Computed values

[r²SCAN+rVV10 shifted to the HSE06 gap] Cs2CdSnCl6 in Fm-3m: direct absorption onset at α = 10 μm⁻¹ = 3.41 eV, direct-transition absorption coefficient α(589 nm) = 0.00 per μm, ideal solar cell efficiency for a 0.5 μm thick absorber with direct absorption only = 1.2 %
[r²SCAN+rVV10 shifted to the HSE06 gap] Li2TlReCl8 in P-1: direct absorption onset at α = 10 μm⁻¹ = 1.85 eV, ideal solar cell efficiency for a 0.5 μm thick absorber with direct absorption only = 14.1 %
[r²SCAN+U shifted to the HSE06 gap] AuCrO4 in P21/m: direct absorption onset at α = 10 μm⁻¹ = 1.13 eV, ideal solar cell efficiency for a 0.5 μm thick absorber with direct absorption only = 32.6 %
[r²SCAN shifted to the HSE06 gap] Na3HPo in Pm-3m: direct absorption onset at α = 10 μm⁻¹ = 3.18 eV, direct-transition absorption coefficient α(589 nm) = 0.00 per μm, ideal solar cell efficiency for a 0.5 μm thick absorber with direct absorption only = 4.6 %